formula	symmetry	functional	result
CuNi4O5	I4/m	r2SCAN+U	unit cell volume 739.2 Å³; number of formula units Z 8
VNbO4	I-4m2	DFT-PBEsol	unit cell volume (12 atoms) 143.4 Å³; volume per atom 11.95 Å³
Ag4Cl3Br	I-42m	GFN1-xTB (tight binding)	unit cell volume 458.3 Å³; number of formula units Z 2; volume per atom 28.65 Å³
CsNaLiP	R3m	OFR2	unit cell volume (hexagonal axes, Z = 3) 357.0 Å³
FrAu3S2	C2/m	DFT-r2SCAN	unit cell volume (12 atoms) 370.4 Å³; volume per atom 30.87 Å³
rhombohedral cesium germanium tribromide	R3m	DFT (LDA)	unit cell volume (hexagonal axes) 468.2 Å³; number of formula units Z 3; volume per atom 31.21 Å³
InGaAlAs3	Cm	DFT-r2SCAN	unit cell volume (12 atoms) 294.6 Å³
PbRuTeO6	P312	DFT-r2SCAN	unit cell volume 128.4 Å³; number of atoms in the cell 9
AgInSn2	P4/mmm	DFT (LDA)	unit cell volume (Z = 1) 91.73 Å³
Fe2CoGe	F-43m	DFT-r2SCAN	unit cell volume (16 atoms) 184.3 Å³; volume per atom 11.52 Å³
Sc2OSe2	C2/m	DFT-r2SCAN	unit cell volume (20 atoms) 405.6 Å³
Hf2MoMn3	R-3m	optB86b-vdW	unit cell volume (hexagonal axes) 267.7 Å³; number of formula units Z 3; volume per atom 14.87 Å³
Ba2PbSnO6	Fm-3m	SevenNet-l3i5+D3(BJ) (machine-learned potential)	unit cell volume (Z = 4) 614.0 Å³
BeCl2 (beryllium chloride)	P-3m1	r2SCAN+D3(BJ)	unit cell volume (Z = 1) 51.67 Å³
LuAu2	I4/mmm	DFT-r2SCAN	unit cell volume 118.7 Å³; number of atoms in the cell 6
TiNbZn2	P4/mmm	DFT-PBEsol	unit cell volume 60.45 Å³; number of atoms in the cell 4; volume per atom 15.11 Å³
Rh2ZnGe	P4/mmm	SCAN	unit cell volume 53.75 Å³; number of atoms in the cell 4
Sr2SnS4	Pnma	DFT-HSE06	unit cell volume (28 atoms) 859.0 Å³; volume per atom 30.68 Å³
IrCu	R-3m	vdW-DF-cx	unit cell volume (hexagonal axes) 78.25 Å³; number of formula units Z 3
C22H24CuN4O4	P-1	r2SCAN+rVV10	unit cell volume (Z = 1) 497.8 Å³; volume per atom 9.050 Å³
FeRhSb4	P-1	DFT-r2SCAN	unit cell volume 260.4 Å³; number of formula units Z 2
BiSbTe3	P21/m	PET-OMAD-S+D3(BJ) (machine-learned potential)	unit cell volume (10 atoms) 305.8 Å³
wurtzite ZnSe	P63mc	DFT (LDA)	unit cell volume (Z = 2) 86.32 Å³
hexagonal diamond tin	P63/mmc	GFN1-xTB (tight binding)	unit cell volume 138.1 Å³; number of atoms in the cell 4
Y4N2S3	C2/m	DFT-r2SCAN	unit cell volume (Z = 2) 382.3 Å³; volume per atom 21.24 Å³
FrNa2AsTe4	I-42m	DFT (LDA)	unit cell volume (Z = 2) 589.7 Å³; volume per atom 36.85 Å³
CuMnCrF6	P-31c	PBE+U	unit cell volume 230.4 Å³; number of atoms in the cell 18
C2H7NS	Cc	rVV10	unit cell volume 412.5 Å³; number of formula units Z 4
Pb2ZrSnO6	Pmm2	MACE-MPA-0 (machine-learned potential)	unit cell volume (Z = 1) 147.3 Å³; volume per atom 14.73 Å³
Ge2SbInS5	P3m1	DFT (LDA)	unit cell volume (Z = 1) 184.1 Å³
Cu4Cd3SnBi4	P-43m	vdW-DF3-opt1	unit cell volume 271.0 Å³; number of atoms in the cell 12
BaZnGa2Al	I-4m2	DFT-PBEsol	unit cell volume 214.1 Å³; number of atoms in the cell 10